Calculated properties

Crystal & Symmetry & Method & Result \\
\hline
Pt₈Bi₂Te & P4/mmm & DFT (PBEsol) & unit-cell volume 198.9 Å³; number of formula units Z 1 \\
Ti₂PtNiGe₂ & R3m & r2SCAN meta-GGA & unit-cell volume (hexagonal axes) 292.0 Å³; number of atoms in the cell 18 \\
Li₂InAs & P4/mmm & PET-OMAD-S (machine-learned potential) & unit-cell volume (Z = 1) 68.64 Å³ \\
C2H6Zn & P21/c & PET-MAD-S 1.6+D3(BJ) (machine-learned potential) & unit-cell volume 170.6 Å³; number of formula units Z 2 \\
CoFe₃ & P4/mmm & MEAM (force field) & unit-cell volume 46.65 Å³; number of formula units Z 1 \\
RhPt3 & Pmmm & AM05 & unit-cell volume (4 atoms) 58.25 Å³; volume per atom 14.56 Å³ \\
Nb₂W₃Mo₂ & R3̄m & r2SCAN meta-GGA & unit-cell volume (hexagonal axes, Z = 3) 342.5 Å³; volume per atom 16.31 Å³ \\
fcc Ca & Fm-3m & DFT-LDA & unit-cell volume (4 atoms) 150.6 Å³ \\
CuNiAl₃ & Cmcm & MACE-MPA-0 (machine-learned potential) & unit-cell volume 269.6 Å³; number of formula units Z 4 \\
CrRhPd₆ & P4/mmm & r2SCAN meta-GGA & unit-cell volume 118.1 Å³; number of atoms in the cell 8 \\
HfTiZr₂O₈ & P4̄2m & PET-MAD-S 1.6 (machine-learned potential) & unit-cell volume 130.1 Å³; number of formula units Z 1; volume per atom 10.84 Å³ \\
Ba(OH)₂·H₂O & Pmc2₁ & r2SCAN+rVV10 & unit-cell volume (16 atoms) 165.9 Å³ \\